Calculated properties

Fr<sub>2</sub>PdH<sub>6</sub> (space group Fm-3m, cubic), at 3 GPa
functional: r2SCAN
static dielectric constant κ: 5.1

MgSnP<sub>2</sub>O<sub>8</sub> (space group C2/m, monoclinic)
functional: r2SCAN
static dielectric constant κ: 7.9

In2S3 (space group Imm2), +2% uniaxial strain along [100], other dimensions held
functional: PBEsol
remark: doubtful
static dielectric constant κ: 13.1
expt.: unstrained In2S3 (I41/amd): static permittivity 13.5

CaHe<sub>2</sub>TiF<sub>6</sub> (space group Fm-3m, cubic)
functional: r2SCAN
static dielectric constant κ: 6.0